Within r2SCAN meta-GGA, niobium indium carbide (space group R-3m) is found to have a unit-cell volume (hexagonal axes) of 191.3 Å³ and a number of atoms in the cell of 12.
Within DFT (PBE), Pb2SSe (space group Pmm2) is found to have a unit-cell volume of 115.2 Å³ and a number of atoms in the cell of 4.